compound, symmetry, system, functional, remark, result
CuSe2O5(110), C2/c, "O-terminated, with Se and 2 O beneath", r2SCAN+rVV10, -, surface energy 0.35 J/m²
La3Ni7Au2 intermetallic, R-3m, -, r2SCAN, -, absorption of a small sphere in water (400 to 700 nm) 14 μm²/μm³; absorption of a small sphere in water (700 to 1350 nm) 4.1 μm²/μm³
RbBS3, P21/c, -, r2SCAN + spin-orbit coupling, -, valence spin splitting 0.00 meV; valence spin splitting coefficient α 0.00 eV Å; conduction spin splitting 0.00 meV; conduction spin splitting coefficient α 0.00 eV Å
HfSnPtS6 (hafnium tin platinum sulfide), P312, "sheet, thickness of 2 layers", rVV10, -, cleavage energy 0.36 J/m²
MgZn2-type Na2Ba, -, -, r2SCAN, -, interband ε2 (0.5 eV) 57; interband ε2 (0.75 eV) 45; interband ε2 (1 eV) 25; interband ε2 (1.25 eV) 16; interband ε2 (1.5 eV) 11; interband ε2 (2 eV) 4.1
YCu4In6 intermetallic, I-42m, -, r2SCAN, -, unscreened plasma energy of free electrons 4.32 eV; least unscreened plasma energy over polarisations 3.83 eV; lowest plasmon 11.86 eV; plasmonic quality −ε1/ε2 at 633 nm 0.38; sunlight absorbed by an opaque piece 31 %; daylight through a 10 nm film 13 %
C12H14Cl2N2O8, P-1, -, r2SCAN+rVV10, -, elastic constant (C11) 26.0 GPa; elastic constant (C12) 13.7 GPa; elastic constant (C13) 11.7 GPa; elastic constant (C22) 23.7 GPa; elastic constant (C23) 7.4 GPa; elastic constant (C33) 40.8 GPa
YMgIr2Ga2 intermetallic, P-3m1, -, r2SCAN, -, states at the Fermi level per eV per atom of its element (Y 4d) 0.24; states at the Fermi level per eV per atom of its element (Ir 5d) 0.23; states at the Fermi level per eV per atom of its element (Ga 4s) 0.032; states at the Fermi level per eV per atom of its element (Ga 4p) 0.18
Hf2B2N, P-6m2, -, r2SCAN, -, volume 10.6 Å³ per atom
MgZr5Ru6 intermetallic, Immm, -, "phonons alone in r2SCAN, at 300 K", -, "mean free path of electrons at 300 K in r2SCAN, with any correction for spin-orbit coupling 27.8 nm; phonon-limited resistivity at 300 K in r2SCAN, with any correction for spin-orbit coupling 5.95 μΩ cm"
"interface of BaSnO3 with LaLu0.5Sc0.5O3, strained to LaLu0.5Sc0.5O3 (001)", -, -, a dielectric-dependent hybrid + spin-orbit coupling, this method failed a lab check: barrier for electrons, electron barrier from the first layer into the second 3.945 eV
MgAg2SnTe4 (magnesium silver tin telluride), I-4, +2.4% uniaxial deformation along [100], MACE-MPA-0 (machine-learned potential), -, lowest optical phonon at the zone centre (negative if imaginary) 30.41 cm⁻¹
TaNb2Mn3 intermetallic, P4/mmm, "(103) surface plane, TaNb2Mn3-terminated, with TaNb2Mn3 beneath", r2SCAN, -, surface energy 3.07 J/m²
LaYMn4Si4 (lanthanum yttrium manganese silicide), P4/mmm, -, r2SCAN, -, mean Bader basin volume (La) 21.1 Å³; mean Bader basin volume (Y) 15.6 Å³; mean Bader basin volume (Mn) 14.0 Å³; mean Bader basin volume (Si) 21.0 Å³
FeGa2S4 (iron gallium sulfide), I-42m, temperature: 600 K, r2SCAN, -, lattice thermal conductivity within one 100 nm grain (a) 4.7 W/(m K); lattice thermal conductivity within one 100 nm grain (b) 4.7 W/(m K); lattice thermal conductivity within one 100 nm grain (c) 3.4 W/(m K)
TlAgPSe3, P21/c, -, r2SCAN+rVV10, -, "electrons per atom (filled shells, Se 4p) 4.5; band centre from the valence band top (filled shells, Se 4p) -2.73 eV"
vacancy-ordered double perovskite K2TiCl6, -, -, r2SCAN+rVV10, -, field gradient Vzz (K) 0.00 ×10²¹ V/m²; field gradient Vzz (Ti) 0.00 ×10²¹ V/m²; field gradient Vzz (Cl) 7.04 ×10²¹ V/m²; field gradient's asymmetry (Cl) 0.00; quadrupole coupling size (Cl) 13.9 MHz; highest NQR line (Cl) 6.95 MHz
Mg2ZrPd9, P4/mmm, -, r2SCAN, -, absorption of a small sphere in water (400 to 700 nm) 13 μm²/μm³; absorption of a small sphere in water (700 to 1350 nm) 6.4 μm²/μm³
Ir5Zn2AlB2, P4/mbm, -, r2SCAN, -, calculated band gap 0.00 eV
Mg3Rh3Bi intermetallic, R-3m, -, r2SCAN, -, mean Bader charge (Mg) 1.57 e; mean Bader charge (Rh) -1.55 e; mean Bader charge (Bi) -0.04 e
V4O5F7, P1, -, r2SCAN+U, -, mean electron mass 2.10 electron masses
Ca4Si2O7F2, P21/c, O interstitial, r2SCAN with HSE06 band edges, -, zero phonon line (hole capture at charge -1) 3.23 eV; relaxation energy (hole capture at charge -1) 2.68 eV
TiMoTaO6 (titanium molybdenum tantalum oxide), P-31c, -, SevenNet-0 (machine-learned potential), -, elastic constant C44 63.22 GPa; Poisson's ratio (Hill average) 0.333; longitudinal speed of sound in a polycrystal 6.088 km/s; transverse speed of sound in a polycrystal 3.044 km/s; elastic Debye temperature 447.4 K
Li2CaYF8 (lithium calcium yttrium fluoride), I-4, -, r2SCAN, -, energy of formation -3.54 eV per atom